| crystal | space group | system | method | remark | result |
|---|---|---|---|---|---|
| LaAg3S3 | R-3, no. 148 | - | HSE06 | - | computed band-gap energy 2.28 eV |
| PrRuSi | P4/nmm | - | r²SCAN | - | G 48 GPa; Young's modulus of elasticity 120 GPa |
| Cu6Sn5(001)/Si(100) Schottky contact | - | - | r2SCAN+rVV10 with HSE06 band edges | this method failed a lab check: a barrier's change between two metals on one substrate | n-type Schottky barrier 0.619 eV; p-type Schottky barrier 0.497 eV |
| C16H12Br2CuN8 | P-1, no. 2 | - | r2SCAN+rVV10 | - | formation energy from the elements 0.08 eV atom⁻¹ |
| Hf2Nb2Al3 | P6/mmm | - | r²SCAN | - | free-carrier plasma energy without interband screening 3.81 eV; unscreened plasma energy (minimum over polarisation directions) 3.66 eV; lowest volume plasmon energy Ep 18.44 eV; −ε′/ε″ (633 nm) 0.11; opaque-surface solar absorptance α_sol 37 %; luminous transmittance T_lum for a 10 nm thin film 17 % |
| ilmenite CdTiO3 | R-3 | at 300 K | r²SCAN | - | median mean free path of heat-carrying phonons 55 nm; median group velocity of heat-carrying phonons 3.3 km/s; median heat-carrier lifetime 15 ps |
| FeIr4Al3 | P4/mmm, no. 123 | - | r²SCAN | - | magnetisation μ0M 0.50 T; DOS spin polarization at EF -55 % |
| LiBiMg7Sn3O16 | P1 | - | r²SCAN | - | formation energy from the elements -2.33 eV atom⁻¹ |
| RbNaCe2S4 | Imma | - | r2SCAN+rVV10 | - | formation energy relative to the convex hull 43 meV per atom; atomization energy per atom 4.93 eV atom⁻¹; crystal density 3.92 g/cc |
| TiWPtSi3 | Amm2, no. 38 | - | PET-OMat-S (machine-learned potential) | - | bulk modulus K 158 GPa |
| YRhAgAu | Pmmm, no. 47 | - | r²SCAN | - | optical absorption per unit volume of a small spherical particle in water between 400 and 700 nm 12 μm²/μm³; optical absorption per unit volume of a small spherical particle in water between 700 and 1350 nm 3.0 μm²/μm³ |
| SrSiAs2 | C2/c | - | r2SCAN+rVV10 shifted to the HSE06 gap | - | refractive index n (λ → ∞) 3.00; high-frequency relative permittivity 8.97; real refractive index (589 nm) 3.47; birefringence in the long-wavelength limit 0.057; birefringence at 589 nm 0.113; direct absorption onset at α = 1 μm⁻¹ 1.97 eV |
| Zn2LaBiO6 | R-3, no. 148 | - | MACE-MPA-0+D3(BJ) (machine-learned potential) | - | mean atomic volume 14.5 Å³ per atom |
| Heusler MgNi2Sb | - | - | HSE06 | - | lowest zone-center optical phonon frequency (negative if imaginary) 107.0 cm-1 |
| TiPtGe(110) grown on cubic CdS(110) | - | - | r2SCAN+rVV10 with HSE06 band edges | - | Ev(TiPtGe) - Ev(CdS) 1.77 eV; Ec(TiPtGe) - Ec(CdS) 1.16 eV |
| CeRhSe3 | Pnma, no. 62 | - | HSE06 | - | computed direct gap Eg^dir 0.74 eV |
| Ag4Au8Ga | Pmm2, no. 25 | - | r²SCAN | - | plasma energy ħω_p 5.41 eV; rms electron group velocity at EF 8.96 ×10⁵ m/s; product of electrical resistivity ρ and carrier mean free path λ 16.4 ×10⁻¹⁶ Ω m²; lowest free-carrier plasma energy 4.86 eV; maximum plasma energy ħω_p 5.77 eV; product of resistivity and electron mean free path along the most favourable axis 14.9 ×10⁻¹⁶ Ω m² |
| CaAsP2 | P-1 | - | r²SCAN | - | G 33 GPa; Young's modulus of elasticity 82 GPa |
| SnMgSe2 | Pmmn, no. 59 | - | vdW-DF2 | - | mean atomic volume 32.4 Å³ per atom |
| HfTa2P | Cmcm | - | r²SCAN | - | C44 124 GPa; C55 136 GPa; C66 101 GPa |
| HfZrO4 | I4_1md, no. 109 | absolute temperature 300 K | r²SCAN | - | a-axis lattice thermal conductivity 3.1 W m-1 K-1; phonon thermal conductivity along b 3.1 W m-1 K-1; LTC along the c-axis 2.9 W m-1 K-1 |
| NaTl3U2Te6 | C2/m, no. 12 | - | r2SCAN+rVV10 | - | electric field gradient (EFG) Vzz at sodium nuclei -0.18 ×10²¹ V/m²; electric field gradient asymmetry η at the sodium nucleus 0.69; magnitude of the Na quadrupole coupling constant 0.444 MHz; highest ν_NQR(Na) 0.239 MHz |
| Ti2MoNbC4 | P4mm, no. 99 | - | r2SCAN+SOC | - | mean atomic volume 10.5 Å³ per atom |
| CaMg2P2 | P-3m1, no. 164 | - | r²SCAN | - | electron effective mass m* 0.43 m0 |